1. Sr2Nb5O9 [P4/mmm]: r2SCAN+rVV10 net moment per formula unit 0.00 μB
2. CaMn4O5 [I4/m]: r2SCAN+U magnetic moment 0.00 μB per formula unit
3. AuBe2 [Fd-3m]: r2SCAN+rVV10 net magnetic moment 0.00 μB/formula unit
4. W4O3TeF16 [P1]: r2SCAN total spin moment per formula unit 0.00 μB
5. Sr3InAs3 [Cmce]: r2SCAN total magnetic moment 0.00 μB/formula unit
6. LiTaO3 [Pnma]: r2SCAN magnetic moment 0.00 μB/formula unit
7. VNi2Rh [I4/mmm]: r2SCAN magnetic moment per formula unit 0.4 μB
8. Li3Fe3Te2O12 [P1]: r2SCAN net moment per formula unit 0.00 μB
9. Mo2Pt [P21/m]: r2SCAN total magnetic moment 0.00 μB per formula unit
10. (NH4)2TiF6 [P-3m1]: HSE06+D3 net moment per formula unit 0.00 μB
11. WNiP [P-62m]: r2SCAN total spin moment per formula unit 0.00 μB
12. TeSCl8 [Fmm2]: r2SCAN+D4 magnetic moment 0.00 μB/formula unit